{"compound": "Fe1 Pt1 Se4", "space_group": "C2/m", "method": "r2SCAN+rVV10", "highest spin moment in any atom-centred sphere [Bohr magnetons]": 2.12}